Computed values

When Ca₃CuIn₃Sn₂ in P-62m, #189 is calculated with r²SCAN, the energy above hull is 24 meV/atom, the cohesive energy is 3.19 eV/atom, the states at Fermi level is 0.23 per eV per atom, the unenhanced Sommerfeld coefficient is 4.86 mJ/(mol K²), the density is 5.58 g/cm³ and the formation energy with spin-orbit coupling is -0.538 eV/atom.
When glassy Si₇₇H₂₃ (2.113 g/cc) is calculated with r²SCAN+rVV10 (remark: a learned potential made the glass), the vibrational entropy at 300 K is 2.09 k_B per atom and the zero-point energy is 92.8 meV/atom.
We ran PBEsol+DMFT on α-NbPd₃ and found that its electronic heat capacity coefficient γ is 5.480 mJ/(mol K²).
We ran PBEsol+DMFT on La₂PdPtPAsO₂ in Pmm2, #25 and found that its electronic heat capacity coefficient γ is 6.152 mJ/(mol K²).